r²SCAN run on YMgCu2Ga2 (space group P-3m1, trigonal) finished: cell volume = 104.1 Å³, number of atoms in the cell = 6, volume per atom = 17.35 Å³
r2SCAN+U run on A-site-ordered perovskite EuCu3Fe4O12 finished: cell volume = 403.2 Å³, number of formula units Z = 2
optB88-vdW run on BaPtTlSn2 (space group Imm2, orthorhombic) finished: cell volume (Z = 2) = 295.3 Å³
r²SCAN run on LaH2 (space group Pnma, orthorhombic) finished: cell volume = 166.8 Å³, number of formula units Z = 4
r²SCAN run on Sn3PbTe4 (space group Pm-3m, cubic) finished: cell volume = 263.8 Å³, number of atoms in the cell = 8
GGA-PBE run on CoPd (space group R-3m, rhombohedral) finished: cell volume (hexagonal axes) = 80.36 Å³, number of atoms in the cell = 6
r2SCAN+rVV10 run on hexagonal HgO finished: cell volume = 96.24 Å³, number of atoms in the cell = 6
vdW-DF2 run on AcCuOTe (space group P4/nmm, tetragonal) finished: cell volume (Z = 2) = 193.8 Å³
r²SCAN run on Ta7Os2Sn (space group R-3m, rhombohedral) finished: cell volume (hexagonal axes, 30 atoms) = 517.5 Å³, volume per atom = 17.25 Å³
PET-MAD-S 1.6 (machine-learned potential) run on YInAs4Al2N8 (space group Cm, monoclinic) finished: cell volume = 434.0 Å³, number of atoms in the cell = 32
GGA-PBEsol run on Al8P7As (space group R3, rhombohedral) finished: cell volume (hexagonal axes, 48 atoms) = 907.8 Å³
r2SCAN50 run on PbHfSe3 (space group P-1, triclinic) finished: cell volume = 289.6 Å³, number of formula units Z = 2, volume per atom = 28.96 Å³
BLYP run on PdSnS2 (space group R-3m) finished: cell volume (hexagonal axes, Z = 3) = 250.6 Å³
GGA-PBEsol run on MgNb2Be2Ge2 (space group Immm) finished: cell volume = 206.9 Å³, number of atoms in the cell = 14, volume per atom = 14.78 Å³
GGA-PBEsol run on CaGeN2 (space group R-3m) finished: cell volume (hexagonal axes, 12 atoms) = 206.8 Å³
GGA-PBE run on GaAlAs2 (space group P3m1, trigonal) finished: cell volume = 283.7 Å³, number of atoms in the cell = 12
r²SCAN run on Ge2Si (space group P-62m) finished: cell volume (Z = 3) = 160.8 Å³, volume per atom = 17.87 Å³
GGA-PBEsol run on YAs2P (space group Pm, monoclinic) finished: cell volume (4 atoms) = 81.17 Å³
r2SCAN+rVV10 run on MnPtNi4 (space group P2/m, monoclinic) finished: cell volume = 70.64 Å³, number of formula units Z = 1
r²SCAN run on RbNaTa2O6 (space group P4/mmm, tetragonal) finished: cell volume = 126.8 Å³, number of formula units Z = 1, volume per atom = 12.68 Å³
CHGNet 0.3.0 (machine-learned potential) run on MgLa2TiO6 (space group P2_1/c, monoclinic) finished: cell volume = 250.2 Å³, number of atoms in the cell = 20, volume per atom = 12.51 Å³
PET-OMat-S (machine-learned potential) run on rhombohedral Bi (space group R-3m, rhombohedral) finished: cell volume (hexagonal axes, 6 atoms) = 220.1 Å³
Tersoff (force field) run on GeSi7 (space group I-42m) finished: cell volume = 325.4 Å³, number of formula units Z = 2, volume per atom = 20.33 Å³
LDA run on BiSbSeTe2 (space group R-3m) finished: cell volume (hexagonal axes, Z = 6) = 910.2 Å³